DFT results

a (001)-oriented monoclinic Tl2ThTe3 surface [C2/m] was studied in r²SCAN, where its surface ionization energy equals 4.42 eV.
TmAgS2 [I41md] was studied in r²SCAN (remark: 4f levels left out), where its energy above hull equals 18 meV/atom and its density equals 6.66 g/cm³.
Within r2SCAN+U, orthorhombic Cu2MnO4 [Fdd2] is found to have an energy above hull of 210 meV/atom and a density of 5.26 g/cm³.
Within r2SCAN+U+rVV10, cubic Rb2NaVBr6 [Fm-3m] is found to have a mean Bader charge (Rb) of 0.88 e, a mean Bader charge (Na) of 0.87 e, a mean Bader charge (V) of 1.66 e and a mean Bader charge (Br) of -0.71 e.
Within r2SCAN+U, triclinic Sr3LaMn2W2O12 [P1] (absolute temperature 300 K) is found to have a frequency below which heat is carried (50%) of 50 cm-1 and a frequency below which heat is carried (90%) of 140 cm-1.
orthorhombic C5H9EuN2O8 [C2221] was studied in r2SCAN+rVV10, where its energy of formation equals -1.02 eV/atom.
Within r²SCAN, beta-niobium hemicarbide [P-31m] is found to have an energy of formation of -0.57 eV/atom. As measured, Nb2C (phase not stated) has a formation enthalpy of -45.4 kcal/mol, or -0.656 eV/atom (298 K).
Within r²SCAN, rhombohedral La3Ni7Al2 [R-3m] is found to have a shear modulus of 39.9 GPa, a Young's modulus of 107 GPa, a Poisson ratio of 0.34, a density of 7.63 g/cm³, a hydrostatic bulk modulus of 108 GPa and a universal anisotropy index of 0.38.